First-principles data

When Ni-substituted Cu3Sn (12 of 30 Cu sites) is calculated with DFT (r2SCAN), the volume change on forming from the elements is -12.39 %, the heat of formation is -0.0744 eV/atom and the energy above competing phases is 0.0739 eV/atom. We ran DFT (r2SCAN) on the Ni3Al4 intermetallic and found that its volume change on forming from the elements is -4.88 %, its heat of formation is -441.7 kJ/mol, its energy above competing phases is -1.75 kJ/mol, its Young's modulus is 250 GPa, its bulk modulus is 154 GPa and its shear modulus is 102 GPa. When Bi-substituted Au2Al (2 of 8 Al sites) is calculated with DFT (r2SCAN) (remark: it fails the test of stability), the volume change on forming from the elements is 1.42 %, the heat of formation is -0.1900 eV/atom and the energy above competing phases is 0.0593 eV/atom. When the PdSn4 intermetallic is calculated with DFT (r2SCAN), the volume change on forming from the elements is -3.63 %, the heat of formation is -121.0 kJ/mol and the energy above competing phases is 0.305 kJ/mol. We ran DFT (r2SCAN) on Fe-substituted AuPb2 (2 of 8 Au sites) (remark: it fails the test of stability) and found that its volume change on forming from the elements is -2.29 %, its heat of formation is 0.0273 eV/atom and its energy above competing phases is 0.0895 eV/atom. When Ni2In3 with Pt substituted for 3 of the 8 Ni atoms and Pb for 5 of the 12 In atoms is calculated with DFT (r2SCAN) (remark: it fails the test of stability), the volume change on forming from the elements is -5.61 %, the heat of formation is -0.145 eV/atom and the energy above competing phases is 0.16 eV/atom. We ran DFT (r2SCAN) on the Pt5Al3 intermetallic and found that its volume change on forming from the elements is -6.42 %, its heat of formation is -740.8 kJ/mol, its energy above competing phases is -2.48 kJ/mol, its Young's modulus is 196 GPa, its bulk modulus is 220 GPa and its shear modulus is 72 GPa. When Cu7In3 with Ni substituted for 6 of the 28 Cu atoms and Ga for 2 of the 12 In atoms is calculated with DFT (r2SCAN), the volume change on forming from the elements is -10.2 %, the heat of formation is -0.0793 eV/atom and the energy above competing phases is 0.031 eV/atom. We ran DFT (r2SCAN) on Pd2Al and found that its volume change on forming from the elements is -5.98 %, its heat of formation is -242.58 kJ/mol, its energy above competing phases is -15.63 kJ/mol, its Young's modulus is 155.900 GPa, its bulk modulus is 174.0 GPa and its shear modulus is 57.7 GPa. When the CuAl2 intermetallic is calculated with DFT (r2SCAN), the volume change on forming from the elements is -0.159 %, the heat of formation is -46.2 kJ/mol, the energy above competing phases is 0.33 kJ/mol, the Young's modulus is 115 GPa, the bulk modulus is 114 GPa and the shear modulus is 43 GPa. When CuAl with Pt substituted for 2 of the 10 Cu atoms and Pb for 4 of the 10 Al atoms is calculated with DFT (r2SCAN) (remark: it fails the test of stability), the volume change on forming from the elements is 0.62 %, the heat of formation is -0.1774 eV/atom and the energy above competing phases is 0.2104 eV/atom. We ran DFT (r2SCAN) on Cu-substituted PdIn (1 of 10 Pd sites) and found that its volume change on forming from the elements is -15.0 %, its heat of formation is -0.510 eV/atom and its energy above competing phases is 0.031 eV/atom. When CoSn3 with Fe substituted for 3 of the 8 Co atoms and Al for 7 of the 24 Sn atoms is calculated with DFT (r2SCAN) (remark: it fails the test of stability), the volume change on forming from the elements is -4.23 %, the heat of formation is -0.0410 eV/atom and the energy above competing phases is 0.16 eV/atom. We ran DFT (r2SCAN) on Co-substituted Cu4Al (3 of 16 Cu sites) (remark: it fails the test of stability) and found that its volume change on forming from the elements is -0.678 %, its heat of formation is -0.0570 eV/atom and its energy above competing phases is 0.15 eV/atom. When AuSn2 with Co substituted for 1 of the 8 Au atoms and Pb for 6 of the 16 Sn atoms is calculated with DFT (r2SCAN), the volume change on forming from the elements is 2.42 %, the heat of formation is -0.0822 eV/atom and the energy above competing phases is 0.0463 eV/atom. When Ga-substituted NiSb3 (10 of 24 Sb sites) is calculated with DFT (r2SCAN) (remark: it fails the test of stability), the volume change on forming from the elements is -1.11 %, the heat of formation is -0.1279 eV/atom and the energy above competing phases is 0.1419 eV/atom. We ran DFT (r2SCAN) on Pt3In7 and found that its volume change on forming from the elements is -6.64 %, its heat of formation is -517.8 kJ/mol, its energy above competing phases is 10.2 kJ/mol, its Young's modulus is 134.100 GPa, its bulk modulus is 103.5 GPa and its shear modulus is 52.2 GPa. When the Pd3In intermetallic is calculated with DFT (r2SCAN), the volume change on forming from the elements is -10.07 %, the heat of formation is -197.68 kJ/mol, the energy above competing phases is -30.92 kJ/mol, the Young's modulus is 140.900 GPa, the bulk modulus is 161.3 GPa and the shear modulus is 52.0 GPa. We ran DFT (r2SCAN) on the PtBi2 intermetallic and found that its volume change on forming from the elements is -11.4 %, its heat of formation is -80.1 kJ/mol and its energy above competing phases is -26.4 kJ/mol. We ran DFT (r2SCAN) on Bi-substituted Cu5Sn4 (1 of 12 Sn sites) and found that its volume change on forming from the elements is -6.69 %, its heat of formation is -0.0149 eV/atom and its energy above competing phases is 0.0274 eV/atom. We ran DFT (r2SCAN) on the Cu5Sn4 intermetallic and found that its volume change on forming from the elements is -6.04 %, its heat of formation is -25.38 kJ/mol and its energy above competing phases is 14.4 kJ/mol. When AuSn2 with Cu substituted for 2 of the 8 Au atoms and Al for 3 of the 16 Sn atoms is calculated with DFT (r2SCAN) (remark: it fails the test of stability), the volume change on forming from the elements is 2.40 %, the heat of formation is -0.1149 eV/atom and the energy above competing phases is 0.0824 eV/atom. When the Ni3Sn2 intermetallic is calculated with DFT (r2SCAN), the volume change on forming from the elements is -14.33 %, the heat of formation is -128.25 kJ/mol and the energy above competing phases is -18.70 kJ/mol. When Sb-substituted NiZn (2 of 10 Zn sites) is calculated with DFT (r2SCAN) (remark: it fails the test of stability), the volume change on forming from the elements is -12.6 %, the heat of formation is -0.179 eV/atom and the energy above competing phases is 0.075 eV/atom. When Zn-substituted Ag9In4 (2 of 16 In sites) is calculated with DFT (r2SCAN), the volume change on forming from the elements is -5.51 %, the heat of formation is -0.0530 eV/atom and the energy above competing phases is -0.0016 eV/atom. When Ni-substituted PtAl (2 of 12 Pt sites) is calculated with DFT (r2SCAN), the volume change on forming from the elements is -6.90 %, the heat of formation is -1.031 eV/atom and the energy above competing phases is 0.0068 eV/atom. We ran DFT (r2SCAN) on Cu3Sb and found that its volume change on forming from the elements is -11.3 %, its heat of formation is 38.76 kJ/mol, its energy above competing phases is 38.8 kJ/mol, its Young's modulus is 71.9 GPa, its bulk modulus is 98 GPa and its shear modulus is 26 GPa. When Au5Sn with Pd on 2 of 20 Au sites and Al on 1 of 4 Sn sites is calculated with DFT (r2SCAN) (remark: it fails the test of stability), the volume change on forming from the elements is -2.87 %, the heat of formation is -0.112 eV/atom and the energy above competing phases is 0.046 eV/atom. When Sn-substituted Cu2Al3 (5 of 12 Al sites) is calculated with DFT (r2SCAN) (remark: it fails the test of stability), the volume change on forming from the elements is 1.91 %, the heat of formation is -0.0122 eV/atom and the energy above competing phases is 0.17 eV/atom. When AuSn with Zn substituted for 1 of the 10 Au atoms and In for 3 of the 10 Sn atoms is calculated with DFT (r2SCAN), the volume change on forming from the elements is 1.76 %, the heat of formation is -0.212 eV/atom and the energy above competing phases is 0.0080 eV/atom. When the PtPb intermetallic is calculated with DFT (r2SCAN), the volume change on forming from the elements is -3.88 %, the heat of formation is -59.0 kJ/mol, the energy above competing phases is -30 kJ/mol, the Young's modulus is 92.3 GPa, the bulk modulus is 107 GPa and the shear modulus is 34 GPa. We ran DFT (r2SCAN) on Zn-substituted NiAl (1 of 10 Ni sites) and found that its volume change on forming from the elements is -10.72 %, its heat of formation is -0.6057 eV/atom and its energy above competing phases is 0.0313 eV/atom.